crystal; symmetry; theory; remark; result
cubic LaTiO3; Pm-3m; DFT (LDA); -; "cell volume 58.38 Å³; number of formula units Z 1"
Fe2 Mn1 O4; R-3m; r2SCAN+U+rVV10; -; "volume of the conventional unit cell (hexagonal axes) 238.6 Å³; number of atoms in the cell 21"
La2CdCu; P4/mmm; DFT-r2SCAN; -; unit-cell volume (4 atoms) 108.3 Å³
Ag1 Hg8; I4/mmm; DFT-r2SCAN; -; "unit cell volume 440.6 Å³; number of atoms in the cell 18"
F3 Li1 Pb1; Imma; DFT-PBE; -; "unit cell volume 256.0 Å³; number of atoms in the cell 20"
Mg4HgZnO6; P-3m1; vdW-DF3-opt2; -; unit cell volume (Z = 1) 124.1 Å³
Co5 Ga6 Ni1; Cmmm; DFT-r2SCAN; -; unit cell volume (24 atoms) 282.5 Å³
NaPdZr2F11; C2/m; DFT-PBE; -; "unit-cell volume 467.1 Å³; number of atoms in the cell 30"
Ba2OsN4; C2/m; DFT-PBE; -; "volume of the conventional unit cell (Z = 4) 529.2 Å³; volume per atom 18.90 Å³"
Al1 B3 N2 P2; Pmm2; r2SCAN-L; -; volume of the unit cell (8 atoms) 94.22 Å³
Ge1 Ir7 Si6; P4/mmm; SevenNet-0 (machine-learned potential); -; volume of the conventional unit cell (14 atoms) 201.0 Å³
Br4 F2 Rb2 V1; I4/mmm; MACE-MPA-0+D3(BJ) (machine-learned potential); doubtful: it relaxed to a cell whose proportions differ from the given one's by over 8%; volume of the unit cell (18 atoms) 535.4 Å³